| compound | space group | method | result |
|---|---|---|---|
| C2H7N5O4 | P21/c | hybrid DFT (HSE06) | computed bandgap 3.54 eV |
| LiPd7 | Fm-3m, cubic | DFT (r2SCAN) | D(E) averaged from about 0.2 eV below to about 0.2 eV above EF 1.342 states/eV per atom |